With r²SCAN+rVV10, we obtain for C$_{12}$H$_{20}$O$_{4}$ in P2$_{1}$ a hole mass along the b-axis of 1.4 mₑ, an a-axis hole effective mass of 1.8 mₑ and an effective mass of holes along c* of 40 mₑ. With DFT (r2SCAN), we obtain for RbMgPdF6 in Imma a hole mass along the b-axis of 1.6 mₑ.